Computed values

Within r2SCAN, Fr3MnH6 (Fm-3m) is found to have a density of states at the Fermi level with spin-orbit coupling of 0.21 per eV per atom.
BCo (No. 194) was studied in AM05, where its density of states within about 0.2 eV of the Fermi energy equals 0.196 states/eV per atom and its mean Fermi velocity ⟨v<sub>F</sub>⟩ equals 5.366 10⁵ m/s.
Within HSE06 + SOC, p-type conduction in O<sub>4</sub>TiZr (No. 1) is found to have a thermopower at 600 K for a doping level of 1e+18 cm⁻³ of 744 μV/K, a thermopower at 600 K for a doping level of 1e+19 cm⁻³ of 546 μV/K, a thermopower at 600 K for a doping level of 1e+20 cm⁻³ of 350 μV/K and a thermopower at 600 K for a doping level of 1e+21 cm⁻³ of 170 μV/K.
Within r2SCAN, AsLaOTa (No. 129) is found to have a reflectance at 450 nm of 42 %, a reflectance at 550 nm of 35 %, a reflectance at 633 nm of 34 % and a reflectance at 650 nm of 34 %.
Within HSE06, a V<sub>C</sub>-Si<sub>C</sub> pair in C (No. 227) is found to have a complex binding energy (Si<sub>C</sub>[0] + V<sub>C</sub>[+] → (Si<sub>C</sub>-V<sub>C</sub>)[+], positive means attraction) of 4.30 eV, a complex binding energy (Si<sub>C</sub>[0] + V<sub>C</sub>[0] → (Si<sub>C</sub>-V<sub>C</sub>)[0], positive means attraction) of 4.94 eV, a complex binding energy (Si<sub>C</sub>[0] + V<sub>C</sub>[-] → (Si<sub>C</sub>-V<sub>C</sub>)[-], positive means attraction) of 5.75 eV and a complex binding energy (Si<sub>C</sub>[0] + V<sub>C</sub>[2-] → (Si<sub>C</sub>-V<sub>C</sub>)[2-], positive means attraction) of 8.27 eV.
Within r2SCAN, Cs2In3 (I4/mmm) is found to have a ħω_p of 0.47 eV, a v<sub>F</sub>,rms of 3.49 ×10⁵ m/s, a ρλ of 953 ×10⁻¹⁶ Ω m², a minimum plasma energy ħω_p of 0.13 eV, a max. plasma freq. of 0.57 eV and a product of bulk resistivity and mean free path (ρ<sub>0λ</sub>) along the optimal axis of 680 ×10⁻¹⁶ Ω m².
Within r2SCAN, AlAuLa<sub>4</sub> (No. 11) is found to have a density of states at the Fermi level with spin-orbit coupling of 1.03 per eV per atom.
Within r2SCAN, Al2AmS4 (Cccm) is found to have a mean Bader atomic volume of aluminum of 5.1 Å3, a mean Bader atomic volume of americium of 23.8 Å3 and a mean Bader atomic volume of sulfur of 31.2 Å3.
IrZr<sub>2</sub> (No. 140) was studied in PET-OMat-S (machine-learned potential), where its average volume per atom equals 20 Å^3/atom.
GeSeSnTe (No. 47) (at 1 GPa) was studied in r2SCAN, where its computed bandgap equals 0.0 eV.
S<sub>3</sub>SeSn<sub>3</sub> (No. 11) was studied in r2SCAN + SOC (remark: The undoped crystal's own electrons and holes change the coefficient by 10 μV/K or more up to 10¹⁹ per cm³ at 300 K, up to 10²⁰ at 600 K and up to 10²⁰ at 900 K, and the second set's often at heavier doping and lower temperature too. Those values, of which some even have their sign reversed, hang on the overlap, and on giving electrons and holes the same relaxation time. r2SCAN can close a real gap. HSE06 gives these bands a gap of 0.20 eV), where its smallest principal value of intrinsic σ/τ at 300 K equals 0.53 ×10¹⁸ per Ω m s, its smallest principal value of intrinsic σ/τ at 600 K equals 1.6 ×10¹⁸ per Ω m s and its smallest principal value of intrinsic σ/τ at 900 K equals 3.1 ×10¹⁸ per Ω m s.
C<sub>2</sub>CuInTi<sub>4</sub> (No. 187) was studied in r2SCAN, where its zz component of the Cu electric-field-gradient tensor in its principal axis system equals -4.48 ×10²¹ V/m², its EFG asymmetry parameter η at the Cu site equals 0.00, its magnitude of C<sub>Q</sub>(Cu) equals 23.8 MHz, its highest pure quadrupole resonance frequency of copper equals 11.9 MHz, its zz component of the In electric-field-gradient tensor in its principal axis system equals -22.8 ×10²¹ V/m² and its EFG asymmetry parameter η at the In site equals 0.00.
O<sub>12</sub>PuTa<sub>3</sub>Tl<sub>2</sub> (No. 166) was studied in r2SCAN, where its density-of-states mass of conduction electrons equals 1.6 m₀, its 300 K effective density of conduction-band states N<sub>C</sub> equals 5.1e+19 cm^-3, its energy of the next same-spin conduction band above the lowest conduction band equals 0.15 eV, its effective mass of holes equals 2.4 m₀, its m*<sub>DOS</sub>,h equals 4.4 m₀ and its effective DOS N<sub>v</sub> (T = 300 K) equals 2.3e+20 cm^-3.
P<sub>2</sub>Ti (No. 62) was studied in r2SCAN, where its electrical resistivity along the a axis at 300 K equals 42 μΩ·cm, its 300 K resistivity in the b direction equals 36 μΩ·cm and its c-axis resistivity at 300 K equals 86 μΩ·cm.
An Al<sub>Si</sub> center in N<sub>5</sub>Si<sub>3</sub>Y (No. 19) (4a position (0.04, 0.96, 0.04), optimal growth conditions for forming this defect) was studied in r2SCAN with HSE06 band edges (remark: further charges may be stable), where its defect formation energy at mid-gap equals 0.64 eV.
Within SevenNet-0+D3(BJ) (machine-learned potential), CdHgS<sub>2</sub> (No. 122) ((100) biaxial strain, ε = +0.5%) (remark: without LO-TO splitting) is found to have an ω<sub>max</sub>(Γ) of 277 1/cm.
Within r2SCAN, a random solid solution of ZrCo<sub>0.5</sub>Rh<sub>0.5</sub>P (No. 62) is found to have a formation enthalpy of -1.3 eV atom⁻¹.
Within r2SCAN+rVV10 with HSE06 band edges, the Cu<sub>3</sub>PSe<sub>4</sub>(110)/K<sub>2</sub>PdCl<sub>4</sub>(111) interface is found to have a valence band discontinuity ΔE<sub>v</sub> (positive if higher in Cu<sub>3</sub>PSe<sub>4</sub>) of 2.08 eV and a conduction band discontinuity ΔE<sub>c</sub> (positive if higher in Cu<sub>3</sub>PSe<sub>4</sub>) of 0.107 eV.
Within r2SCAN+D3(BJ), Se (P3121) (+0.75% shear strain between [11-20] and [0001]) is found to have a computed bandgap of 1.1 eV. When unstrained Se (P3121) is measured, the band gap is 1.8 eV (298 K).
Within r2SCAN, CsRbCu2SSe (Cm) (2 + 2 superlattice) is found to have an average volume per atom of 33 Å^3/atom.
Within r2SCAN+rVV10, the (101) surface plane of BiF<sub>5</sub>In<sub>2</sub>O<sub>2</sub> (No. 62) is found to have a surface energy of 1.0 J m⁻².
NOTe<sub>2</sub>Y<sub>3</sub> (No. 62) was studied in r2SCAN, where its energy above hull (E<sub>hull</sub>) equals 0.0 meV/atom, its cohesive energy (E<sub>coh</sub>) equals 5.84 eV atom⁻¹, its mass density equals 5.60 g/cm3 and its formation enthalpy with spin-orbit coupling equals -2.332 eV atom⁻¹.
Co<sub>4</sub>PtW (No. 216) was studied in PBEsol, where its formation enthalpy equals -0.1 eV atom⁻¹.
Ge<sub>2</sub>Y<sub>2</sub>Zr (No. 127) was studied in r2SCAN, where its magnetic moment equals 0.0 μB/atom.